First-principles data

Formula; Space group; Case; Method; Work function φ [eV]
TaW2Pd; P42/mmc; (001) surface; DFT-r2SCAN; 4.30